Computed values

At the r²SCAN level, cubic GeTe in Fm-3m shows a volume of the conventional unit cell of 212.7 Å³, a number of atoms in the cell of 8 and a volume per atom of 26.58 Å³. At the DFT-LDA level, MgCu2S2 in P-4m2 shows a volume of the conventional unit cell of 81.17 Å³, a number of formula units Z of 1 and a volume per atom of 16.23 Å³. According to r²SCAN, Hf2CS MAX phase has a volume of the conventional unit cell of 118.8 Å³ and a number of atoms in the cell of 8. According to EAM (force field), Fe2Co2PtAu3 in P4mm has a volume of the conventional unit cell of 109.6 Å³, a number of formula units Z of 1 and a volume per atom of 13.70 Å³. At the vdW-DF3-opt2 level, PbCu2O2 in C2/c shows a volume of the conventional unit cell (Z = 4) of 303.0 Å³. According to GFN1-xTB (tight binding), SiGe in P63/mmc has a volume of the conventional unit cell (4 atoms) of 74.36 Å³. According to r²SCAN, CuPdAu7 in P312 has a volume of the conventional unit cell (9 atoms) of 150.2 Å³. At the PET-OMat-S (machine-learned potential) level, In4Al2PSb5 in P3m1 shows a volume of the conventional unit cell (Z = 1) of 391.6 Å³. According to HSEsol, Rb24Cd7SnI40 in I-4m2 has a volume of the conventional unit cell (144 atoms) of 6310 Å³. According to vdW-DF-cx, NaYbP2S6 in P-1 has a volume of the conventional unit cell (20 atoms) of 434.4 Å³. At the PBE+SOC level, gallium(III) antimonide-I shows a volume of the conventional unit cell (Z = 4) of 240.4 Å³ and a volume per atom of 30.05 Å³. At the HSE level, Pb2HfNbO6 in R3m shows a volume of the conventional unit cell (hexagonal axes) of 414.2 Å³ and a number of formula units Z of 3. At the DFT-LDA level, SnGeSi2N4 in I-4 shows a volume of the conventional unit cell of 197.0 Å³ and a number of atoms in the cell of 16. At the optB88-vdW level, ZnRh3 in I4/mmm shows a volume of the conventional unit cell (8 atoms) of 111.7 Å³. According to r²SCAN, Ni3Pt in P6_3/mmc has a volume of the conventional unit cell (8 atoms) of 95.60 Å³ and a volume per atom of 11.95 Å³. According to r²SCAN, Nb2Tc3Fe in P4/mmm has a volume of the conventional unit cell of 91.02 Å³ and a number of atoms in the cell of 6. At the r2SCAN0 level, Mg15BeO16 in P4_2/nmc shows a volume of the conventional unit cell (64 atoms) of 849.3 Å³. At the r2SCAN+rVV10 level, Zr2AlO in P6_3/mmc shows a volume of the conventional unit cell of 127.2 Å³, a number of formula units Z of 2 and a volume per atom of 15.90 Å³. At the DFT-LDA level, germanium(II) oxide in P6_3mc shows a volume of the conventional unit cell of 117.9 Å³ and a number of atoms in the cell of 8. According to PET-OMat-S (machine-learned potential), BaSrV2O6 in P4/mmm has a volume of the conventional unit cell of 124.1 Å³ and a number of formula units Z of 1. According to r2SCAN+SOC, ordered Cu3Sn0.5Ge0.5 in P-6m2 has a volume of the conventional unit cell (8 atoms) of 106.0 Å³ and a volume per atom of 13.24 Å³. According to DFT-LDA, LiAgS in Pmn2_1 has a volume of the conventional unit cell of 99.38 Å³, a number of atoms in the cell of 6 and a volume per atom of 16.56 Å³. According to HSEsol, Pt4NiCuGa2 in P4/mmm has a volume of the conventional unit cell of 107.7 Å³ and a number of atoms in the cell of 8. According to r²SCAN, ScNiSn in P-62m has a volume of the conventional unit cell (9 atoms) of 157.9 Å³. According to r²SCAN, CoNbTe2 in P21/c has a volume of the conventional unit cell (Z = 4) of 382.2 Å³. According to EAM (force field), AgAu in P4/mmm has a volume of the conventional unit cell of 33.50 Å³ and a number of atoms in the cell of 2. According to GGA-PBE, KB2F7 in P-421m has a volume of the conventional unit cell of 299.6 Å³, a number of formula units Z of 2 and a volume per atom of 14.98 Å³. According to OFR2, Fr2Na3Br2Cl3 in Cm has a volume of the conventional unit cell (20 atoms) of 628.7 Å³. According to PET-OMat-S (machine-learned potential), CaCu2S2 in I4/mmm has a volume of the conventional unit cell (Z = 2) of 168.6 Å³. At the r²SCAN level, LiSc(CO3)2 in R-3 shows a volume of the conventional unit cell (hexagonal axes) of 294.6 Å³ and a number of formula units Z of 3. At the GGA-PBEsol level, CdZnTe2 in P3m1 shows a volume of the conventional unit cell of 127.3 Å³ and a number of formula units Z of 1. At the r²SCAN level, HfZrCoAs in P2_1/m shows a volume of the conventional unit cell (Z = 2) of 138.5 Å³.